At the DFT-r2SCAN level, Au3Zn2Al in Cmmm (10 GPa) shows a maximum first-shell Au–neighbour separation r_max of 3.170 Å and a relative change in volume ΔV/V0 of -6.049 %.